DFT results

Q: What does r²SCAN with HSE06's shift give for amorphous Al48Si38Hf14 oxide (remark: a learned potential made the glass)?
A: The calculated Tauc gap is 6.217 eV and the n (λ = 633 nm) is 1.655.

Task: estimate the r²SCAN with HSE06's shift result for glassy zirconium scandium hafnium oxynitride (Sc/(Zr+Sc+Hf) = 0.08, Hf/(Zr+Sc+Hf) = 0.06, N/(N+O) = 0.13) (remark: a learned potential made the glass).
Answer: calculated Tauc gap 3.983 eV and n (λ = 633 nm) 2.292

Task: estimate the r²SCAN with HSE06's shift result for glassy Si0.88Ge0.07B0.05O1.97 (remark: a learned potential made the glass).
Answer: calculated Tauc gap 6.331 eV and n (λ = 633 nm) 1.487

Task: estimate the r²SCAN with HSE06's shift result for glassy Ge0.33Te0.45Se0.22 (remark: a learned potential made the glass; this method failed a lab check: Tauc gap, between like materials).
Answer: calculated Tauc gap 0.630 eV

Task: estimate the r²SCAN with HSE06's shift result for glassy Al0.74Si0.18Y0.08O1.59 (remark: a learned potential made the glass).
Answer: calculated Tauc gap 6.086 eV and n (λ = 633 nm) 1.672

Task: estimate the r²SCAN with HSE06's shift result for amorphous Ge31Sb23Te24Se22 (remark: a learned potential made the glass; this method failed a lab check: Tauc gap, between like materials).
Answer: calculated Tauc gap 0.556 eV

Q: What does r²SCAN with HSE06's shift give for glassy Ga0.2Ge0.18S0.62 (remark: a learned potential made the glass; this method failed a lab check: Tauc gap, between like materials)?
A: The calculated Tauc gap is 2.49 eV.

Q: What does r²SCAN with HSE06's shift give for glassy aluminum silicon oxynitride (Si/(Al+Si) = 0.5, N/(N+O) = 0.08) (remark: a learned potential made the glass)?
A: The calculated Tauc gap is 5.927 eV and the n (λ = 633 nm) is 1.602.

Task: estimate the r²SCAN with HSE06's shift result for amorphous Al57Si23K20 oxide (remark: a learned potential made the glass).
Answer: calculated Tauc gap 5.586 eV and n (λ = 633 nm) 1.523

Q: What does r²SCAN with HSE06's shift give for glassy Ge0.42Te0.3S0.28 (remark: a learned potential made the glass; this method failed a lab check: Tauc gap, between like materials)?
A: The calculated Tauc gap is 0.647 eV.

Q: What does r²SCAN with HSE06's shift give for glassy Ge0.21Se0.79 (remark: a learned potential made the glass; this method failed a lab check: Tauc gap, between like materials)?
A: The calculated Tauc gap is 1.757 eV.

Task: estimate the r²SCAN with HSE06's shift result for amorphous Ge27Te56Se17 (remark: a learned potential made the glass; this method failed a lab check: Tauc gap, between like materials).
Answer: calculated Tauc gap 0.721 eV